Formula, Space group, Method, Energy relative to the Fd-3m structure [meV/atom]
MgAl2O4, Cmcm, DFT (PBEsol), 86.54